DFT results

When Ce2NiN2 (I4/mmm) is calculated with r2SCAN meta-GGA, the mean Bader basin volume (Ce) is 18.0 Å³, the mean Bader basin volume (Ni) is 16.1 Å³ and the mean Bader basin volume (N) is 12.4 Å³.

We ran r2SCAN-L on ReAlGe (P4/nmm) and found that its volume is 14 Å³/atom.

When monoclinic Zr3Fe2Pd2As4 (Pm) is calculated with r2SCAN meta-GGA (remark: metallic, and in good metals electrons carry most of the heat), the bulk over shear modulus is 2.02, the longitudinal sound speed is 5.13 km/s, the transverse sound speed is 2.80 km/s, the mean sound speed is 3.13 km/s, the Debye temperature is 358 K and the minimum lattice thermal conductivity is 0.88 W/(m K).

When P63/mmc Nb2GaC(0001) on Pnma LaRhO3(110) is calculated with r2SCAN+rVV10 (remark: this method failed a lab check: work of separation), the work of separation is 4.39 J/m².

We ran r2SCAN+rVV10 on BiP2O6 (Ccce) and found that its formation energy is -2.1 eV/atom.

When tetragonal CaMgSi2P4 (I-4) is calculated with r2SCAN meta-GGA, the static dielectric constant is 14.

We ran r2SCAN+rVV10 on R3m InSe(0001) on I222 Ag2BaSnS4(010) and found that its work of separation is 0.215 J/m², its shortest distance across is 3.51 Å and its interface dipole is -0.145 eV.

We ran r2SCAN meta-GGA on cubic CoSe2 (Pa-3) and found that its reflectance (450 nm) is 39 %, its reflectance (550 nm) is 44 %, its reflectance (633 nm) is 42 % and its reflectance (650 nm) is 42 %.

We ran r2SCAN meta-GGA on a neutral C interstitial in V3C (Pmmn) (32-atom cell, C-rich) and found that its formation energy is -0.4 eV.

We ran r2SCAN meta-GGA on hexagonal Er2Ni12P7 (P-6) and found that its bulk modulus is 189 GPa.

When Pd5PtSb2 (Pbam) is calculated with r2SCAN meta-GGA, the absorption of a small sphere in water (400 to 700 nm) is 13 μm²/μm³ and the absorption of a small sphere in water (700 to 1350 nm) is 4.8 μm²/μm³.

We ran r2SCAN meta-GGA on As at the Si position neighboring N at the O position in low quartz (SiO2) (remark: the host may rearrange around As_Si–N_O(-2)) and found that its transition level above valence band (0/-2) is 5.07 eV.